[B3LYP] zincblende CdTe (F-43m), +3% biaxial strain parallel to (001), zero out-of-plane strain: calculated lowest direct band-gap energy E_dir = 1.547 eV; vs lab value: unstrained CdTe (zinc blende, F-43m): band gap 1.5 eV
[GGA-PBEsol] AlBPSb (P3m1), +2.4% [0001] uniaxial strain: calculated lowest direct band-gap energy E_dir = 1.233 eV
[PBE0@PBE] B1 BaSe: calculated lowest direct band-gap energy E_dir = 3.673 eV; vs lab value: smallest direct gap 3.66 eV (NaCl structure, 2 K, at X)
[GGA-PBEsol] GePdTi (F-43m): calculated lowest direct band-gap energy E_dir = 1.524 eV